Simulation summary

## Al3AgAs2Te2 (space group P-4m2), Sr substituting for Ag (Sr_Ag), under the most favorable growth conditions for the defect
r2SCAN+rVV10 with HSE06 band edges results
formation energy with Fermi level at valence band top (charge +1): 1.31 eV
formation energy with Fermi level at valence band top (charge 0): 2.79 eV

## scheelite-type CrSrO4, H at an interstitial site (H_i), under the most favorable growth conditions for the defect
r2SCAN with HSE06 band edges results
formation energy with Fermi level at valence band top (charge +1): -1.80 eV
formation energy with Fermi level at valence band top (charge 0): 0.81 eV

## ordered Mg0.5Zn0.5S (space group Pmc21), Mg self-interstitial (Mg_i), under the most favorable growth conditions for the defect
r2SCAN with HSE06 band edges results
formation energy with Fermi level at valence band top (charge +2): -2.41 eV

## Ruddlesden–Popper Sr3Ti2O7 (space group I4/mmm), O vacancy, site 2b at 0 0 0.5, in the growth that favours it most
r2SCAN with HSE06 band edges results
remark: further charges may be stable; Its formation energy is below zero at every Fermi level, so either the crystal takes up this defect in bulk, or a competing phase that would limit it isn't listed
formation energy with Fermi level at valence band top (charge +2): -6.98 eV
formation energy with Fermi level at valence band top (charge +1): -3.55 eV
formation energy with Fermi level at valence band top (charge 0): -0.11 eV

## CaS3O10 (space group P21/c), N substituting for O (N_O), Wyck. 4e, frac. coords 0.18 0.65 0.35, defect's lowest-energy growth limit
r2SCAN with HSE06 band edges results
formation energy with Fermi level at valence band top (charge +1): 3.02 eV
formation energy with Fermi level at valence band top (charge 0): 3.27 eV
formation energy with Fermi level at valence band top (charge -1): 5.56 eV

## AlHg2AgTe4 (space group I-42m), antisite Hg on the Al sublattice (Hg_Al), under the most favorable growth conditions for the defect
r2SCAN+rVV10 with HSE06 band edges results
formation energy with Fermi level at valence band top (charge 0): 0.71 eV
formation energy with Fermi level at valence band top (charge -1): 0.84 eV

## columbite-type V2ZnO6, Al substituting for Zn (Al_Zn), under the most favorable growth conditions for the defect
r2SCAN with HSE06 band edges results
remark: further charges may be stable
formation energy with Fermi level at valence band top (charge +1): -2.18 eV

## monoclinic NbAlO4, Al vacancy (V_Al), under the most favorable growth conditions for the defect
r2SCAN with HSE06 band edges results
remark: further charges may be stable
formation energy with Fermi level at valence band top (charge +1): 4.82 eV
formation energy with Fermi level at valence band top (charge 0): 6.01 eV
formation energy with Fermi level at valence band top (charge -1): 7.57 eV
formation energy with Fermi level at valence band top (charge -2): 9.23 eV
formation energy with Fermi level at valence band top (charge -3): 11.54 eV

## CuPN2 (space group I-42d), C substituting for N (C_N), reservoirs: phases into which the host would decompose
r2SCAN with HSE06 band edges results
formation energy with Fermi level at valence band top (charge -1): 3.41 eV

## wurtzstannite ZnCu2SiSe4, Li substituting for Zn (Li_Zn), under the most favorable growth conditions for the defect
r2SCAN with HSE06 band edges results
formation energy with Fermi level at valence band top (charge 0): 0.59 eV
formation energy with Fermi level at valence band top (charge -1): 0.66 eV

## Dy2O3 (space group Ia-3), Mg on Dy's site, site 8a at 0 0 0, in the growth that favours it most
r2SCAN with HSE06 band edges results
remark: further charges may be stable
formation energy with Fermi level at valence band top (charge +1): 1.85 eV
formation energy with Fermi level at valence band top (charge 0): 2.29 eV
formation energy with Fermi level at valence band top (charge -1): 3.44 eV

## pyrochlore In2Ge2O7, H at an interstitial site (H_i), under the most favorable growth conditions for the defect
r2SCAN with HSE06 band edges results
formation energy with Fermi level at valence band top (charge +1): -1.58 eV
formation energy with Fermi level at valence band top (charge 0): 1.50 eV

## VMgBiO5 (space group P21/c), N substituting for O (N_O), Wyck. 4e, frac. coords 0.3 0.57 0.83, defect's lowest-energy growth limit
r2SCAN with HSE06 band edges results
formation energy with Fermi level at valence band top (charge +3): 1.11 eV
formation energy with Fermi level at valence band top (charge +2): 1.32 eV
formation energy with Fermi level at valence band top (charge +1): 2.75 eV
formation energy with Fermi level at valence band top (charge 0): 3.52 eV
formation energy with Fermi level at valence band top (charge -1): 5.24 eV

## NaCaSiO4H (space group P21), P substituting for Si (P_Si), under the most favorable growth conditions for the defect
r2SCAN with HSE06 band edges results
formation energy with Fermi level at valence band top (charge +1): -2.44 eV
formation energy with Fermi level at valence band top (charge -1): 7.82 eV

## CuGa2AsS2 (space group I-4m2), O on As's site, in the growth that favours it most
r2SCAN with HSE06 band edges results
formation energy with Fermi level at valence band top (charge -1): 2.04 eV

## CsOH (space group Pnma), K substituting for Cs (K_Cs), under the most favorable growth conditions for the defect
r2SCAN with HSE06 band edges results
formation energy with Fermi level at valence band top (charge 0): 0.23 eV
formation energy with Fermi level at valence band top (charge -1): 5.49 eV
formation energy with Fermi level at valence band top (charge -2): 11.05 eV

## MgGe2O5 (space group P-1), Ge vacancy (V_Ge), Wyckoff position 2i (0.31, 0.68, 0.76), at the chemical potential limit that most favours the defect
r2SCAN with HSE06 band edges results
remark: further charges may be stable
formation energy with Fermi level at valence band top (charge +2): 2.63 eV
formation energy with Fermi level at valence band top (charge +1): 4.17 eV
formation energy with Fermi level at valence band top (charge 0): 5.84 eV
formation energy with Fermi level at valence band top (charge -1): 8.59 eV
formation energy with Fermi level at valence band top (charge -2): 10.91 eV
formation energy with Fermi level at valence band top (charge -3): 13.26 eV

## CdMg2Te3 (space group Cc), Li substituting for Cd (Li_Cd), under the most favorable growth conditions for the defect
r2SCAN+rVV10 with HSE06 band edges results
remark: further charges may be stable
formation energy with Fermi level at valence band top (charge +1): 1.22 eV
formation energy with Fermi level at valence band top (charge 0): 0.99 eV
formation energy with Fermi level at valence band top (charge -1): 1.55 eV

## zinc-blende CdSe, Sm substituting for Cd (Sm_Cd), under the most favorable growth conditions for the defect
r2SCAN+rVV10 with HSE06 band edges results
remark: further charges may be stable
formation energy with Fermi level at valence band top (charge +1): -0.23 eV
formation energy with Fermi level at valence band top (charge 0): 1.27 eV

## ZrSnS₃ (space group Pnma), substitutional Tm on the Sn site, at the chemical potential limit most favorable to the defect
r2SCAN+rVV10 with HSE06 band edges results
remark: further charges may be stable
formation energy with Fermi level at valence band top (charge +1): 0.01 eV

## ordered Hf0.75Zr0.25O2 (space group I-42m), O vacancy (V_O), Wyckoff position 8i (0.25, 0.25, 0.35), at the chemical potential limit that most favours the defect
r2SCAN with HSE06 band edges results
remark: further charges may be stable
formation energy with Fermi level at valence band top (charge +2): -8.08 eV
formation energy with Fermi level at valence band top (charge +1): -3.46 eV
formation energy with Fermi level at valence band top (charge 0): 1.04 eV

## Zn3CaO4 (space group Cm), Ni substituting for Zn (Ni_Zn), Wyckoff site 2a, (x, y, z) = (0.24, 0, 0.89), atomic chemical potentials minimizing the defect formation energy
r2SCAN with HSE06 band edges results
remark: further charges may be stable
formation energy with Fermi level at valence band top (charge +1): -0.91 eV
formation energy with Fermi level at valence band top (charge 0): 0.69 eV
formation energy with Fermi level at valence band top (charge -1): 4.23 eV

## orthorhombic Nb2Bi2SrO9, Sn substituting for Bi (Sn_Bi), under the most favorable growth conditions for the defect
r2SCAN with HSE06 band edges results
formation energy with Fermi level at valence band top (charge +1): -0.91 eV
formation energy with Fermi level at valence band top (charge 0): 1.77 eV
formation energy with Fermi level at valence band top (charge -1): 4.03 eV

## Ba2P2TeO9 (space group P-1), F on O's site, site 2i at 0.04 0.71 0.35, in the growth that favours it most
r2SCAN with HSE06 band edges results
remark: further charges may be stable
formation energy with Fermi level at valence band top (charge +1): -1.85 eV

## WY6O12 (space group R-3), Er substituting for Y (Er_Y), under the most favorable growth conditions for the defect
r2SCAN with HSE06 band edges results
remark: further charges may be stable
formation energy with Fermi level at valence band top (charge 0): 0.10 eV

## cubic SnBaO3, Sn vacancy (V_Sn), under the most favorable growth conditions for the defect
r2SCAN with HSE06 band edges results
formation energy with Fermi level at valence band top (charge +4): 3.00 eV
formation energy with Fermi level at valence band top (charge +3): 3.56 eV
formation energy with Fermi level at valence band top (charge +1): 5.28 eV
formation energy with Fermi level at valence band top (charge 0): 6.59 eV
formation energy with Fermi level at valence band top (charge -1): 8.09 eV
formation energy with Fermi level at valence band top (charge -2): 9.69 eV

## NbCuS3 (space group Pnma), Eu substituting for Cu (Eu_Cu), under the most favorable growth conditions for the defect
r2SCAN with HSE06 band edges results
remark: further charges may be stable
formation energy with Fermi level at valence band top (charge +1): 0.06 eV

## MgCa2BaSi2O8 (space group P-3), Ba vacancy (V_Ba), under the most favorable growth conditions for the defect
r2SCAN with HSE06 band edges results
remark: further charges may be stable
formation energy with Fermi level at valence band top (charge +2): 4.70 eV
formation energy with Fermi level at valence band top (charge 0): 5.11 eV
formation energy with Fermi level at valence band top (charge -1): 5.26 eV
formation energy with Fermi level at valence band top (charge -2): 7.09 eV

## ordered CaZr0.5Ti0.5SiO5 (space group P-1), Eu substituting for Ca (Eu_Ca), under the most favorable growth conditions for the defect
r2SCAN with HSE06 band edges results
remark: further charges may be stable
formation energy with Fermi level at valence band top (charge +1): -2.94 eV
formation energy with Fermi level at valence band top (charge 0): 0.10 eV

## orthorhombic BeSiN2 (space group Pna21), interstitial H, in the growth that favours it most
r2SCAN with HSE06 band edges results
formation energy with Fermi level at valence band top (charge +1): -0.80 eV
formation energy with Fermi level at valence band top (charge -1): 7.14 eV

## CuLa3O2S3 (space group Pnma), F substituting for S (F_S), Wyckoff 4c, x = 0.09, y = 0.25, z = 0.43, in the chemical potential limit that most favors the defect
r2SCAN with HSE06 band edges results
remark: further charges may be stable
formation energy with Fermi level at valence band top (charge 0): 1.91 eV

## molybdenite (MoS2) (space group P63/mmc), Al substituting for Mo (Al_Mo), under the most favorable growth conditions for the defect
r2SCAN+rVV10 with HSE06 band edges results
remark: further charges may be stable
formation energy with Fermi level at valence band top (charge +1): 3.67 eV
formation energy with Fermi level at valence band top (charge 0): 3.32 eV
formation energy with Fermi level at valence band top (charge -1): 3.74 eV